Computed values

LaPd2 in Fd-3m, at the lattice parameters of YbPd2 by DFT (LDA) -> density of states within about 0.2 eV of the Fermi energy 0.554 states/eV per atom